When CrB-type vanadium monoboride is calculated with r²SCAN, the density of states within about 0.2 eV of the Fermi level is 0.275 states/eV per atom, the mean Fermi velocity is 4.123 10⁵ m/s, the Drude plasma energy (mean over directions) is 4.078 eV and the resistivity times mean free path, ρλ (mean over directions) is 13.85 10⁻¹⁶ Ω m².